Fm-3m CdF2(110) grown on Pnma Ca2GeO4(010) | r2SCAN+rVV10 | work of separation: 1.49 J m⁻² | closest atomic contact across the interface: 2.18 Å | interface dipole potential: -0.0736 eV
Pnnm RuSb2(110) grown on Fm-3m CaF2(110), lattice match 3 | r2SCAN+rVV10 | work of separation: 0.344 J m⁻² | closest atomic contact across the interface: 2.37 Å | interface dipole potential: 1.07 eV
R-3m GeSb2Te4(0001) on P42/nmc ZrO2(101) | r2SCAN+rVV10 | work of separation: 0.33 J m⁻² | closest atomic contact across the interface: 3.22 Å | interface dipole potential: -0.20 eV
P6/mmm TaB2(0001) grown on Ccce AuSn4(010), lattice match 2 | r2SCAN+rVV10 | work of separation: 3.15 J m⁻² | closest atomic contact across the interface: 2.87 Å | contact potential difference: 0.550 eV
Cmcm NiB(111) grown on P2_13 PtAl(100) | r2SCAN+rVV10 | work of separation: 2.68 J m⁻² | closest atomic contact across the interface: 2.08 Å | contact potential difference: 0.84 eV
P-62m CaAgP(10-10) grown on P2_1/c CaTiSiO5(100) | r2SCAN+rVV10 | work of separation: 0.96 J m⁻² | closest atomic contact across the interface: 2.29 Å | interface dipole potential: -0.59 eV
Ru(0001) on corundum-structured Al2O3(11−20) | r2SCAN+rVV10 (remark: this method failed a lab check: a work of adhesion's change between two substrates) | work of separation: 1.74 J m⁻² | work of adhesion (capped at twice the metal surface energy): 1.74 J m⁻² | Young contact angle θY: 118 °
Pm-3m SrZrO3(100) grown on Im-3 IrP3(100) | r2SCAN+rVV10 | work of separation: 1.20 J m⁻² | closest atomic contact across the interface: 1.60 Å | interface dipole potential: -1.43 eV
Fm-3m Ca(100) on P4/nmm SnO(001) | r2SCAN+rVV10 (remark: this method failed a lab check: work of separation) | work of separation: 0.56 J m⁻²
Fm-3m RbH(100) grown on Fm-3m SrS(100), lattice match 2 | r2SCAN+rVV10 | work of separation: 0.410 J m⁻² | closest atomic contact across the interface: 2.71 Å | interface dipole potential: -2.05 eV
I4_1/amd Sn(110) grown on Fm-3m PtSn2(111) | r2SCAN+rVV10 | work of separation: 1.07 J m⁻² | closest atomic contact across the interface: 2.82 Å | contact potential difference: 0.115 eV
Pbcn MgTe2O5(001) on C2/c SrSiO3(11-1) | r2SCAN+rVV10 | work of separation: 0.61 J m⁻² | closest atomic contact across the interface: 2.02 Å | interface dipole potential: -0.45 eV